Cs3InO3 in P21/c, at 300 K; r2SCAN+rVV10; phonon frequency below which 50% of the heat is carried for a grain size of 100 nm 27 cm-1; phonon frequency below which 90% of the heat is carried for a grain size of 100 nm 162 cm-1
C30H20Cd3N14S12 in P-1; r2SCAN+rVV10; mean atoms-in-molecules (AIM) charge on Cd 1.19 e; mean atoms-in-molecules (AIM) charge on C 0.31 e; mean atoms-in-molecules (AIM) charge on N -1.39 e; mean atoms-in-molecules (AIM) charge on H 0.23 e; mean atoms-in-molecules (AIM) charge on S 0.16 e
KPuO4 in C2/c; DFT (r2SCAN); me* along c 2.9 m_0; electron effective mass along the b axis 3.2 m_0
η2-CuAl; DFT (r2SCAN); formation enthalpy -0.24 eV atom⁻¹; vs observed: formation enthalpy -9.8 kcal/mol, or -0.212 eV/atom (298 K)
Y5Co2B6 in R-3m; DFT (r2SCAN); imaginary part of the dielectric constant due to interband transitions at 3 eV 19; imaginary part of the dielectric constant due to interband transitions at 5 eV 5.4
La2Ag2Ga in C2/m; DFT (r2SCAN); Re(ε) at 633 nm -7.0; imaginary permittivity ε″ at 633 nm 15
dolomite-type BaB2SnO6; LMBJ; calculated band gap Eg 5.98 eV
beta-Si3N4 in P63/m, P on Si's site next to P on Si's site; DFT (r2SCAN) (remark: P_Si–P_Si(-6) may not be converged; some electrons of P_Si–P_Si(-6) may be the host's own); metastable E(-5/-6) - E_VBM 4.43 eV
Fr2YbInI6 in Fm-3m; r2SCAN+rVV10; calculated band gap Eg 0.00 eV
Cu2CdSnSe2S2 in Fmm2, H(i) defect, under the most favorable growth conditions for the defect; r2SCAN with HSE06 band edges; defect formation energy ΔHD,q (q = +1, EF = EV) 0.82 eV; defect formation energy ΔHD,q (q = 0, EF = EV) 1.67 eV; defect formation energy ΔHD,q (q = -1, EF = EV) 2.76 eV
VSb3S6 in Cmcm; r2SCAN+rVV10; magnetic moment 0.20 μB per atom
LiHo3Ge2O8F2 in C2/c, Sb(Ge) defect; r2SCAN with HSE06 band edges; FWHM at 300 K of the luminescence from hole capture by a centre of charge -1 0.75 eV
m-HfO2, C(O)-F(O) pair; hybrid DFT (HSE06) (remark: C_O–F_O(+7) has rearranged away from the named sites; C_O–F_O(+7) may not be converged; shallow levels aren't counted); highest stable charge state 7 e
Sb2Te2S in R-3m, temperature: 300, mass of: S, mass: 79.0; Boltzmann equation in r2SCAN+rVV10, with S's mass set to 79; directionally averaged κL at 300 K from the r2SCAN phonon BTE with one element's mass altered 1.39 W/(m·K); maximum directional κL at 300 K from the r2SCAN phonon Boltzmann transport equation with one element's mass modified 1.85 W/(m·K); lowest directional κL at 300 K (r2SCAN, phonon BTE, mass of one element altered) 0.47 W/(m·K); lattice thermal conductivity anisotropy κ_max/κ_min at 300 K with one element's mass changed (BTE, r2SCAN) 3.90; mean phonon thermal conductivity of the isotopically pure crystal at 300 K from the Boltzmann transport equation in r2SCAN, with the mass of one element altered 1.39 W/(m·K); mean relative phonon linewidth at 300 K (BTE, r2SCAN, one element's mass changed) 6.60 %
MgZn3Al in P21/m; DFT (r2SCAN); ⟨V_Bader⟩(Mg) 6.7 Å3; ⟨V_Bader⟩(Zn) 19.6 Å3; ⟨V_Bader⟩(Al) 15.8 Å3
Na2InGaSe4 in I-4, P = 0.5 GPa; PBE0-1/3; lowest zone-center optical phonon frequency (negative if imaginary) 55.12 cm-1
Nb2Fe7 in Fmmm; DFT (r2SCAN); average DOS within approximately ±0.2 eV of the Fermi level 0.622 states/eV per atom; spin polarization near EF -17.95 %; maximum site-projected spin moment 2.384 Bohr magnetons
V2FeSi in Ama2; DFT (r2SCAN); electronic DOS at the Fermi energy 0.67 per eV per atom
AcCuS2 in P21/c; DFT (r2SCAN); band center ε_3p − E_VBM of occupied S states -3.15 eV
Cs3TbEr2S6 in C2/m; r2SCAN+rVV10 (remark: 4f levels left out); energy above the hull (EAH) 3 meV atom⁻¹; density 5.31 g cm⁻³
Cd2Si2AsP3 in C2, interstitial H, in the growth that favours it most; r2SCAN with HSE06 band edges; defect formation energy ΔHD,q (q = +1, EF = EV) 0.54 eV; defect formation energy ΔHD,q (q = -1, EF = EV) 3.00 eV
AgCuCdSiS4 in I-4; DFT (r2SCAN); average longitudinal optical (LO) phonon energy 31 meV
Gd2Cu2O2TeSe in P4mm; hybrid DFT (HSE06); calculated band gap Eg 1.99 eV
inverse Heusler Mn2CoSi in F-43m; DFT (r2SCAN); formation enthalpy -0.31 eV atom⁻¹